{"compound": "triclinic La2ZnCrO6", "space_group": "P-1, No. 2", "method": "r2SCAN+U", "bulk modulus [GPa]": 171}